Simulation summary

Q: What does r2SCAN+rVV10 give for TlErSe2 (R-3m)?
A: The first-neighbor distance r(Er–Se) is 2.84 angstrom and the first-neighbor distance r(Tl–Se) is 3.28 angstrom.

Task: estimate the DFT-r2SCAN result for N7P3Pu2 (P21212).
Answer: first-neighbor distance r(P–N) 1.58 angstrom and first-neighbor distance r(Pu–N) 2.38 angstrom

Q: What does DFT-r2SCAN give for C3Nb2V4Zn3 (C2/c)?
A: The first-neighbor distance r(V–C) is 1.97 angstrom, the first-neighbor distance r(Nb–C) is 2.21 angstrom and the first-neighbor distance r(Zn–Zn) is 2.57 angstrom.

Q: What does r2SCAN+U give for Mo3O12Sr4Ti (P2/m)?
A: The first-neighbor distance r(Ti–O) is 1.94 angstrom, the first-neighbor distance r(Mo–O) is 1.98 angstrom and the first-neighbor distance r(Sr–O) is 2.60 angstrom.

Task: estimate the r2SCAN+rVV10 result for SrCaAgTe3 (Cmcm).
Answer: first-neighbor distance r(Ag–Te) 2.78 angstrom, first-neighbor distance r(Ca–Te) 3.13 angstrom and first-neighbor distance r(Sr–Te) 3.35 angstrom

Task: estimate the DFT-r2SCAN result for Cu3OZr3 (Fd-3m).
Answer: first-neighbor distance r(Zr–O) 2.25 angstrom and first-neighbor distance r(Cu–Cu) 2.54 angstrom

Task: estimate the DFT-r2SCAN result for Fe2Mn4P3 (Amm2).
Answer: first-neighbor distance r(Mn–P) 2.25 angstrom and first-neighbor distance r(Fe–P) 2.39 angstrom

Q: What does DFT-r2SCAN give for Ca2S4Zr (Pbam)?
A: The first-neighbor distance r(Zr–S) is 2.54 angstrom and the first-neighbor distance r(Ca–S) is 2.79 angstrom.

Q: What does DFT-r2SCAN give for EuH5La (I41md)?
A: The first-neighbor distance r(La–H) is 2.41 angstrom, the first-neighbor distance r(Eu–H) is 2.42 angstrom and the first-neighbor distance r(H–H) is 2.48 angstrom.

Task: estimate the r2SCAN+rVV10 result for Po2Se (P63mc).
Answer: first-neighbor distance r(Po–Se) 2.94 angstrom and first-neighbor distance r(Po–Po) 3.15 angstrom

Q: What does r2SCAN+U give for CoF6LiSr (P21/c)?
A: The first-neighbor distance r(Co–F) is 1.86 angstrom, the first-neighbor distance r(Li–F) is 1.93 angstrom and the first-neighbor distance r(Sr–F) is 2.40 angstrom.

Task: estimate the r2SCAN+rVV10 result for As3Cd2PSn2 (C2).
Answer: first-neighbor distance r(Sn–P) 2.53 angstrom, first-neighbor distance r(Cd–P) 2.56 angstrom and first-neighbor distance r(Sn–As) 2.61 angstrom

Task: estimate the DFT-r2SCAN result for AuTiZr2 (Ama2).
Answer: first-neighbor distance r(Zr–Ti) 2.67 angstrom, first-neighbor distance r(Zr–Zr) 2.70 angstrom and first-neighbor distance r(Zr–Au) 2.97 angstrom

Q: What does DFT-r2SCAN give for BiLiO7P2 (P21)?
A: The first-neighbor distance r(P–O) is 1.51 angstrom, the first-neighbor distance r(Li–O) is 1.91 angstrom and the first-neighbor distance r(Bi–O) is 2.25 angstrom.

Q: What does DFT-r2SCAN give for CaHfO3 (P4/mbm)?
A: The first-neighbor distance r(Hf–O) is 2.05 angstrom and the first-neighbor distance r(Ca–O) is 2.48 angstrom.

Q: What does r2SCAN+rVV10 give for Br6IK (P1)?
A: The first-neighbor distance r(Br–Br) is 2.38 angstrom, the first-neighbor distance r(I–Br) is 2.65 angstrom and the first-neighbor distance r(K–Br) is 3.22 angstrom.

Task: estimate the DFT-r2SCAN result for Al4U (Imma).
Answer: first-neighbor distance r(Al–Al) 2.62 angstrom and first-neighbor distance r(U–Al) 3.07 angstrom

Task: estimate the DFT-r2SCAN result for CdO7S2 (P21/c).
Answer: first-neighbor distance r(S–O) 1.44 angstrom and first-neighbor distance r(Cd–O) 2.26 angstrom

Task: estimate the DFT-r2SCAN result for CeEu3O6 (R-3).
Answer: first-neighbor distance r(Ce–O) 2.25 angstrom and first-neighbor distance r(Eu–O) 2.33 angstrom

Q: What does DFT-r2SCAN give for Ga4IrMg (C2/m)?
A: The first-neighbor distance r(Ir–Ga) is 2.52 angstrom and the first-neighbor distance r(Mg–Ga) is 2.67 angstrom.

Q: What does DFT-r2SCAN give for AgSn4Sr2Zn3 (P-4m2)?
A: The first-neighbor distance r(Zn–Sn) is 2.61 angstrom, the first-neighbor distance r(Ag–Sn) is 2.78 angstrom and the first-neighbor distance r(Sr–Sn) is 3.50 angstrom.

Q: What does DFT-r2SCAN give for Bi2KNaO12Ti4 (Amm2)?
A: The first-neighbor distance r(Ti–O) is 1.73 angstrom, the first-neighbor distance r(Bi–O) is 2.23 angstrom, the first-neighbor distance r(Na–O) is 2.43 angstrom and the first-neighbor distance r(K–O) is 2.67 angstrom.

Task: estimate the DFT-r2SCAN result for Mn2MoPd9 (P4/mmm).
Answer: first-neighbor distance r(Mo–Pd) 2.72 angstrom, first-neighbor distance r(Pd–Pd) 2.72 angstrom and first-neighbor distance r(Mn–Pd) 2.73 angstrom

Task: estimate the DFT-r2SCAN result for Au2InMg (Pmmn).
Answer: first-neighbor distance r(Mg–Au) 2.87 angstrom and first-neighbor distance r(Au–In) 2.90 angstrom